[DFT-r2SCAN] A15 Mo3Sn: volume of the conventional unit cell = 132.2 Å³, number of formula units Z = 2
[PET-OMAD-S (machine-learned potential)] TaZrInAl in P4mm: volume of the conventional unit cell = 74.70 Å³, number of formula units Z = 1
[DFT-PBE] ZnGePAs in I212121: volume of the conventional unit cell = 351.2 Å³, number of atoms in the cell = 16, volume per atom = 21.95 Å³
[rVV10] Sn4HfS4Se6 in P3m1: volume of the conventional unit cell (Z = 1) = 382.3 Å³
[r2SCAN+SOC] AlInGa4P4Sb2 in P1: volume of the conventional unit cell (12 atoms) = 285.0 Å³
[Stillinger-Weber (force field)] CdZn2Se3 in P3m1: volume of the conventional unit cell = 145.8 Å³, number of atoms in the cell = 6
[r2SCAN+rVV10] LiAsF6·3H2O in P63mc: volume of the conventional unit cell (Z = 2) = 312.8 Å³
[DFT-r2SCAN] NaNpO4 in Cmmm: volume of the conventional unit cell = 170.9 Å³, number of formula units Z = 2
[DFT-r2SCAN] CsNaMn2As2 in P4mm: volume of the conventional unit cell (6 atoms) = 161.3 Å³
[DFT-r2SCAN] Re2Si3 in I4/mmm: volume of the conventional unit cell (Z = 2) = 129.5 Å³, volume per atom = 12.95 Å³
[DFT-PBEsol] NbAl2B6 in P6/mmm: volume of the conventional unit cell = 78.03 Å³, number of atoms in the cell = 9
[PET-MAD-S 1.6+D3(BJ) (machine-learned potential)] rutile MgF2 in P42/mnm: volume of the conventional unit cell = 64.16 Å³, number of atoms in the cell = 6
[DFT-r2SCAN] Ca6NbO8 in Fm-3m: volume of the conventional unit cell (60 atoms) = 855.6 Å³
[DFT-r2SCAN] GaHfZr2N4 in P2/m: volume of the conventional unit cell (Z = 1) = 91.35 Å³
[DFT-r2SCAN] LiHoO2 in R-3m: volume of the conventional unit cell (hexagonal axes) = 144.2 Å³, number of formula units Z = 3
[MACE-MPA-0 (machine-learned potential)] HfTaMoC3 in P-3m1: volume of the conventional unit cell = 137.0 Å³, number of formula units Z = 2, volume per atom = 11.42 Å³